Q: What does r²SCAN+rVV10 give for melt-quenched amorphous Sn10Si5S85 (remark: a learned potential made the glass)?
A: The mass per unit volume is 2.54 g cm⁻³.

Q: What does r²SCAN give for the calcium vanadium carbide CaVC (space group #62)?
A: The theoretical density is 3.04 g cm⁻³, the ΔE vs. competing phases is 395 meV atom⁻¹, the E_coh is 4.82 eV per atom and the DOS at E_F is 0.41 per eV per atom.

Task: estimate the r²SCAN+U result for the manganese fluoride MnF6 (space group #2).
Answer: theoretical density 3.30 g cm⁻³ and ΔE vs. competing phases 157 meV atom⁻¹

Q: What does r²SCAN+rVV10 give for Zr5CuBi3 intermetallic (space group #193)?
A: The theoretical density is 9.75 g cm⁻³, the ΔE vs. competing phases is -70 meV atom⁻¹, the E_coh is 5.12 eV per atom and the DOS at E_F is 0.49 per eV per atom.